First-principles data

Ga7Fe10Nb3 [Immm], double counting: fixed, bands: r2scan, kelvin: 600 | r²SCAN+DMFT at 600 K with a fixed double counting | relative DMFT spectral weight of the magnetic ions at the poorer gap edge (taken as 0 for no gap or a gap set by a wide band): 0.00 %
VTi3Li2N6 [C2/m], double counting: following, bands: pbesol, kelvin: 600 | PBEsol+DMFT at 600 K | relative DMFT spectral weight of the magnetic ions at the poorer gap edge (taken as 0 for no gap or a gap set by a wide band): 0.00 %
VZr2N3 [Immm], j: 0.2, double counting: fixed, bands: pbesol, kelvin: 600 | PBEsol+DMFT at 600 K with J = 0.2 eV and a fixed double counting | relative DMFT spectral weight of the magnetic ions at the poorer gap edge (taken as 0 for no gap or a gap set by a wide band): 0.00 %
RuFeY2C2 [Pmmm], double counting: fixed, bands: r2scan, kelvin: 600 | r²SCAN+DMFT at 600 K with a fixed double counting | relative DMFT spectral weight of the magnetic ions at the poorer gap edge (taken as 0 for no gap or a gap set by a wide band): 0.00 %
Co2Ge (dicobalt germanide) [Pnma] | PBEsol+DMFT at 600 K with a fixed double counting | relative DMFT spectral weight of the magnetic ions at the poorer gap edge (taken as 0 for no gap or a gap set by a wide band): 0.00 % | mean persistent Co moment (DMFT): 0.33 μ_B
Mn3Nb3C [I4_1md] | PBEsol+DMFT at 600 K with a fixed double counting | relative DMFT spectral weight of the magnetic ions at the poorer gap edge (taken as 0 for no gap or a gap set by a wide band): 0.00 %
CaNiN (calcium nickel nitride) [P4_2/mmc], double counting: fixed, bands: r2scan, kelvin: 600 | r²SCAN+DMFT at 600 K with a fixed double counting | relative DMFT spectral weight of the magnetic ions at the poorer gap edge (taken as 0 for no gap or a gap set by a wide band): 0.00 %
V3ZrO9 [Cc] | r²SCAN+DMFT at 600 K | relative DMFT spectral weight of the magnetic ions at the poorer gap edge (taken as 0 for no gap or a gap set by a wide band): 34 %
antiperovskite InNi3N, double counting: fixed, bands: r2scan, kelvin: 600 | r²SCAN+DMFT at 600 K with a fixed double counting | relative DMFT spectral weight of the magnetic ions at the poorer gap edge (taken as 0 for no gap or a gap set by a wide band): 0.00 %
CoLaGeN [P4/nmm] | r²SCAN+DMFT at 600 K with a fixed double counting | relative DMFT spectral weight of the magnetic ions at the poorer gap edge (taken as 0 for no gap or a gap set by a wide band): 0.00 %
Th2MnCN2 [Immm], double counting: following, bands: pbesol, kelvin: 600 | PBEsol+DMFT at 600 K | relative DMFT spectral weight of the magnetic ions at the poorer gap edge (taken as 0 for no gap or a gap set by a wide band): 0.00 %
Co3FeYB [P6/mmm] | PBEsol+DMFT at 600 K with a fixed double counting | relative DMFT spectral weight of the magnetic ions at the poorer gap edge (taken as 0 for no gap or a gap set by a wide band): 0.00 %